Calculated properties

The 121Sb Mössbauer resonance in InSbSe2 (R-3m, No. 166) was studied in r2SCAN+rVV10, where its isomer shift at Sb nuclei (InSb standard) equals -7.14 mm/s, its quadrupolar coupling constant at the Sb nucleus equals 0.76 mm/s, its EFG tensor eigenvalue Vzz for Sb equals -1.74 ×10²¹ V/m² and its EFG asymmetry (Sb) equals 0.00.